{"formula": "Ba3Ir2O7", "sg": "I4/mmm", "xc": "DFT (r2SCAN)", "conventional cell volume (24 atoms) [Å³]": 346.1, "volume per atom [Å³]": 14.42}
{"formula": "Ba7B4S13", "sg": "C2/c", "xc": "hybrid DFT (HSE06)", "unit cell volume (Z = 4) [Å³]": 2519}
{"formula": "LaRhGa3", "sg": "I4mm", "xc": "DFT-PBEsol", "volume of the conventional unit cell (10 atoms) [Å³]": 192.8}
{"formula": "AsBaPSb", "sg": "C2", "xc": "DFT (r2SCAN)", "unit cell volume [Å³]": 467.3, "number of atoms in the cell": 16}
{"formula": "CuGeNi3", "sg": "Cmcm", "xc": "DFT (r2SCAN)", "unit cell volume [Å³]": 223.0, "number of formula units Z": 4}
{"formula": "NTaZr", "sg": "P4/nmm", "xc": "r²SCAN+rVV10+SOC", "unit cell volume [Å³]": 86.07, "number of atoms in the cell": 6, "volume per atom [Å³]": 14.34}
{"formula": "NbVW", "sg": "P-3m1", "xc": "hybrid DFT (HSE06)", "volume of the unit cell [Å³]": 93.23, "number of atoms in the cell": 6, "volume per atom [Å³]": 15.54}
{"formula": "InSeS", "sg": "P21/c", "xc": "r²SCAN+rVV10", "volume of the conventional unit cell (Z = 4) [Å³]": 309.8}
{"formula": "Ca4NPd", "sg": "C2/c", "xc": "DFT (r2SCAN)", "unit-cell volume (Z = 4) [Å³]": 606.7, "volume per atom [Å³]": 25.28}
{"formula": "Ba3Ta2VO9", "sg": "P-3m1", "xc": "r²SCAN+U", "cell volume V (Z = 1) [Å³]": 205.8, "volume per atom [Å³]": 13.72}
{"formula": "Co6MoTa", "sg": "P4/mmm", "xc": "MACE-MPA-0 (machine-learned potential)", "unit-cell volume (8 atoms) [Å³]": 95.15}
{"formula": "FO5PbSeV", "sg": "Pbca", "xc": "MS2", "unit cell volume [Å³]": 1040, "number of atoms in the cell": 72, "volume per atom [Å³]": 14.44}
{"formula": "Sc6Si", "sg": "P21", "xc": "DFT (r2SCAN)", "conventional cell volume (56 atoms) [Å³]": 1288}
{"formula": "AgAuRu2Se5", "sg": "Pca2_1", "xc": "r²SCAN+rVV10", "unit cell volume [Å³]": 1333, "number of atoms in the cell": 72, "volume per atom [Å³]": 18.52}
{"formula": "L12 YPt3", "sg": "Pm-3m", "xc": "DFT-PBEsol", "unit cell volume [Å³]": 66.98, "number of atoms in the cell": 4, "volume per atom [Å³]": 16.74}
{"formula": "As2Ga2InP", "sg": "I-4m2", "xc": "r²SCANh", "cell volume V [Å³]": 282.1, "number of formula units Z": 2}
{"formula": "MoRu2V3", "sg": "Cmmm", "xc": "DFT (r2SCAN)", "unit cell volume [Å³]": 326.9, "number of atoms in the cell": 24}
{"formula": "Hf5Co4Ge", "sg": "P4/mmm", "xc": "PET-OMat-S (machine-learned potential)", "cell volume [Å³]": 162.7, "number of atoms in the cell": 10, "volume per atom [Å³]": 16.27}
{"formula": "HfO6Pb2Ti", "sg": "Pmm2", "xc": "DFT-PBEsol", "unit-cell volume [Å³]": 134.1, "number of formula units Z": 1}
{"formula": "LiNa3O4Pt", "sg": "Cm", "xc": "r²SCAN+rVV10", "volume of the unit cell [Å³]": 222.4, "number of atoms in the cell": 18, "volume per atom [Å³]": 12.36}
{"formula": "Ca2Cu4Sb3Sn", "sg": "P-4m2", "xc": "DFT (r2SCAN)", "conventional cell volume [Å³]": 212.5, "number of atoms in the cell": 10, "volume per atom [Å³]": 21.25}
{"formula": "Cu2MgPd3", "sg": "P-3m1", "xc": "MACE-MPA-0 (machine-learned potential)", "conventional cell volume (Z = 1) [Å³]": 88.63}
{"formula": "CaGeO5Sn", "sg": "C2/c", "xc": "DFT (r2SCAN)", "unit-cell volume [Å³]": 411.5, "number of atoms in the cell": 32}
{"formula": "KNaZnTe2", "sg": "I-4m2", "xc": "MS2", "volume of the conventional unit cell [Å³]": 311.2, "number of formula units Z": 2}
{"formula": "B5BeGdNb2", "sg": "P6_3/mmc", "xc": "DFT (r2SCAN)", "unit cell volume [Å³]": 187.2, "number of formula units Z": 2}
{"formula": "L21 Co2SiV", "xc": "DFT-PBEsol", "cell volume V [Å³]": 175.9, "number of formula units Z": 4}
{"formula": "Cu6GaZn", "sg": "P-6m2", "xc": "DFT (r2SCAN)", "unit cell volume (Z = 1) [Å³]": 96.31}
{"formula": "delafossite CuGaO2", "sg": "R-3m", "xc": "SCAN", "cell volume V (hexagonal axes) [Å³]": 130.7, "number of formula units Z": 3, "volume per atom [Å³]": 10.89}
{"formula": "P2S7Sn3", "sg": "R3", "xc": "r²SCAN+rVV10", "unit cell volume (hexagonal axes) [Å³]": 916.9, "number of formula units Z": 3}
{"formula": "K2O9Si4", "sg": "C2", "xc": "DFT (r2SCAN)", "conventional cell volume [Å³]": 481.2, "number of atoms in the cell": 30}
{"formula": "C4H14Na2O9S4", "sg": "Pc", "xc": "r²SCAN+rVV10", "unit cell volume (66 atoms) [Å³]": 669.9}
{"formula": "Li2InGaTe4", "sg": "I-4", "xc": "PET-OMat-S (machine-learned potential)", "cell volume [Å³]": 519.3, "number of formula units Z": 2}